First-principles data

TaTi2ZrN4 (P2/m) | r²SCAN | unsigned quadrupole coupling constant (QCC) of Ta 167 MHz | highest-frequency Ta NQR line 32.8 MHz
Cr3SBr4Cl3 (P3m1) | r2SCAN+U+rVV10 | per-atom electron population of the occupied Cl(3p) states 5.4 | mean energy of the filled chlorine 3p states measured from the valence band edge -2.73 eV
Ga2Sr3O6 (I4/mmm), hole transport | HSE06+SOC | peak relaxation-time-normalized power factor at 300 K with S at least 100 μV K⁻¹ in absolute value 6.0 ×10¹⁰ W/(m K² s)
AlMnAc3S7 (P63) | r²SCAN | Mn-site μ_spin magnitude (incl. SOC) 4.30 μB